DFT results

[SevenNet-0 (machine-learned potential)] Ni3Co4Fe in Pmm2: bulk modulus = 148 GPa
[r2SCAN meta-GGA] RuPd2ZrSi4 in Pm: volume = 15.7 Å³ per atom
[r2SCAN meta-GGA] AlGa2Ti4Ge5 in I-4m2: plasma frequency = 2.90 eV, rms Fermi velocity = 3.28 ×10⁵ m/s, resistivity times mean free path = 21.1 ×10⁻¹⁶ Ω m², lowest plasma frequency = 1.12 eV, highest plasma frequency = 3.46 eV, resistivity times mean free path along best axis = 15.0 ×10⁻¹⁶ Ω m²
[HSE06 hybrid DFT] AlDy3S6 in Cmc21 (remark: 4f levels left out): computed least direct gap = 3.19 eV
[r2SCAN+rVV10] ZrY2Cs2Se6 in C2/m: electron density of states mass = 0.98 m_e, effective density of conduction states at 300 K = 2.4e+19 per cm³, distance to the next conduction band = 0.27 eV, hole mass = 0.70 m_e, hole density of states mass = 1.7 m_e, effective density of valence states at 300 K = 5.7e+19 per cm³
[DFT (PBEsol)] RbK5P2 in P3m1 (remark: without LO-TO splitting): highest zone-center phonon = 168 cm⁻¹
[DFT-LDA] NiMo in P4/mmm: volume = 12.5 Å³ per atom
[r2SCAN+U] Fe3TiSb2(PO4)6 in P1: electrons per atom (filled shells, Fe 3d) = 5.8, band centre from the valence band top (filled shells, Fe 3d) = -6.33 eV, electrons per atom (filled shells, Ti 3d) = 1.9, band centre from the valence band top (filled shells, Ti 3d) = -6.18 eV, electrons per atom (filled shells, Sb 5s) = 1.8, band centre from the valence band top (filled shells, Sb 5s) = -8.18 eV
[r2SCAN meta-GGA] NaGaO2 in Pna21 (remark: signs depend on the cell's orientation): Pockels coefficient (r33) = 0.86 pm/V, Pockels coefficient (r23) = -0.31 pm/V, Pockels coefficient (r42) = -0.29 pm/V, Pockels coefficient (r51) = -0.20 pm/V, Pockels coefficient (r13) = -0.06 pm/V
[DFT (PBEsol)] Na2FrAsS4 in I-42m, +2.25% biaxial strain parallel to (100), zero out-of-plane strain: lowest optical phonon at the zone centre (negative if imaginary) = 43.09 cm⁻¹, mean electronic relative permittivity = 3.871, long-wavelength refractive index (mean over directions) = 1.968
[r2SCAN meta-GGA] La2IrSn in P21/m: interband ε2 (3 eV) = 15, interband ε2 (5 eV) = 9.4
[DFT-LDA] SnBePAs in I212121: elastic Debye temperature = 384.1 K
[r2SCAN+rVV10 shifted to the HSE06 gap] K3Ac3PaS8 in R-3m: refractive index at long wavelengths = 2.02, electronic permittivity = 4.09, refractive index at 589 nm = 2.12, birefringence at long wavelengths = 0.129, birefringence at 589 nm = 0.156, onset of direct absorption at 1 per μm = 2.16 eV
[r2SCAN meta-GGA] antiperovskite CuCo3N: largest atomic moment = 1.57 μB, magnetisation = 1.11 T, size of the spin polarisation at Fermi level = 50 %, lead of parallel spins over the best other order = 78 meV per magnetic atom
[HSE06 hybrid DFT] Au2Ba in P6/mmm: elastic constant C33 = 47.62 GPa, elastic constant C44 = 19.99 GPa, Poisson's ratio (Hill average) = 0.327, longitudinal speed of sound in a polycrystal = 2.602 km/s, transverse speed of sound in a polycrystal = 1.319 km/s, elastic Debye temperature = 143.6 K
[r2SCAN+rVV10 with HSE06 band edges] SrTiO3 (110) on GaSb (110), fit 2: valence offset (film less substrate) = -2.64 eV, conduction offset (film less substrate) = 0.0769 eV
[r2SCAN + SOC] Pd12MnSc3 in P4/mmm: spin magnetisation = 0.22 T
[r2SCAN meta-GGA] WNbB2 in Amm2: shear modulus = 208 GPa, Young's modulus = 511 GPa, Poisson ratio = 0.23, density = 11.4 g/cm³, hydrostatic bulk modulus = 315 GPa, universal anisotropy index = 0.14
[r2SCAN+rVV10 with HSE06 band edges] MoO3 (100) on Na2S5 (011): valence offset (film less substrate) = -2.29 eV, conduction offset (film less substrate) = -1.87 eV
[r2SCAN meta-GGA] Al3Zr2 in Fdd2: bulk modulus = 115 GPa
[r2SCAN+rVV10] C11H14N2O3Pt in P-1: energy above hull = 245 meV/atom, cohesive energy = 4.76 eV/atom, density = 2.39 g/cm³, formation energy with spin-orbit coupling = -0.182 eV/atom
[SCAN+rVV10] C6H3F3 in C2/c (remark: doubtful: it includes the strain energy of another functional's geometry): formation energy = -0.53 eV per atom
[r2SCAN meta-GGA] Co7Ti2 in Fmmm: log moment slope with log volume = 0.98, hydrostatic bulk modulus = 179 GPa
[Boltzmann transport with scattering in proportion to the density of states (r2SCAN's bands fitted to HSE06's, with spin-orbit coupling)] Bi2Mg5Sb8 in I4122, temperature: 900, bands: hse06, doping: 19: Seebeck coefficient with 10¹⁹ electrons per cm³ at 900 K, with scattering in proportion to the density of states = -369 μV/K, Seebeck coefficient with 10¹⁹ holes per cm³ at 900 K, with scattering in proportion to the density of states = 427 μV/K